Simulation summary

Task: estimate the r2SCAN result for BeIn2O4 in I4/mmm (spin-unpolarized).
Answer: modulus of rigidity 78.2 GPa and Young's modulus of elasticity 208 GPa